DFT results

With DFT (r2SCAN), we obtain for ZnRhHfSc (space group P4mm) (remark: metallic, and in good metals electrons carry most of the heat) a κ_e at room temperature (Wiedemann–Franz, PBEsol) of 15 W/(m·K), a Pugh ratio (K/G) of 2.83, a longitudinal sound velocity of 4.31 km/s, a transverse elastic wave velocity v_t of 2.11 km/s, a mean sound velocity v_m of 2.37 km/s, a characteristic Debye temperature Θ of 272 K and a glass limit of κ_lat of 0.70 W/(m·K).